Calculated properties

Crystal; Space group; Functional; Remark; G_Hill [GPa]; VRH-averaged elastic modulus E [GPa]; C11 [GPa]; C12 [GPa]; C13 [GPa]; C33 [GPa]
CoAu2Al2; I4/mmm; EAM (force field); -; 28.73; 79.40; 170.7; 86.39; 98.11; 117.3
CaCoPd2Ga4; R-3m, #166; SevenNet-0 (machine-learned potential); -; 15.76; 44.40; 132.3; 94.44; 56.92; 86.35
Co4NiAl3; P4mm, #99; EAM (force field); doubtful: it relaxed to a cell whose proportions differ from the given one's by over 8%; 71.41; 187.7; 211.8; 138.7; 155.9; 192.7
CdFe2SiP; I4mm, #107; MACE-MPA-0 (machine-learned potential); -; 28.90; 80.62; 206.9; 107.3; 88.89; 174.8